Computed values

Calculations on beta-TiIr (Pm3̄m) with DFT-LDA yield an average DOS within approximately ±0.2 eV of the Fermi level of 1.731 states/eV per atom.

With HSE06 hybrid DFT, we obtain for NaCl-type erbium antimonide (remark: 4f levels left out) a theoretical bandgap energy of 0.00 eV.